| compound | space group | functional | interband ε_2 averaged over 800–2500 nm |
|---|---|---|---|
| Ru₄Zn₃ | I4/mmm, tetragonal | r2SCAN | 38 |
| Hf₂MoAl | P4/mmm, tetragonal | r2SCAN | 23 |
| Zr₄CP₂N | P3̄m1, trigonal | r2SCAN | 21 |
| LaSc₂Ge₄ | Immm, orthorhombic | r2SCAN | 33 |